Simulation summary

evGW0 from r2SCAN predicts that Sr2MgP2 in Cmc2_1, No. 36 has a smallest direct gap from eigenvalue self-consistent GW0 of 2.69 eV.
evGW0 from r2SCAN gives AgReO4 in I4_1/a, No. 88 a smallest direct gap from eigenvalue self-consistent GW0 of 4.78 eV.